When Zn2Ge2AsP3 (space group C2) is calculated with r2SCAN, the vibrational contribution to the entropy at 50 K is 20.0 J/(mol K), the vibrational contribution to the entropy at 100 K is 67.2 J/(mol K), the vibrational contribution to the entropy at 200 K is 156.0 J/(mol K), the vibrational contribution to the entropy at 298 K is 222.4 J/(mol K), the vibrational contribution to the entropy at 600 K is 353.6 J/(mol K) and the vibrational contribution to the entropy at 1000 K is 453.6 J/(mol K).

When Ir2Rh (space group P-3m1, trigonal) is calculated with PBEsol+DMFT, the γ is 7.191 mJ/(mol K²).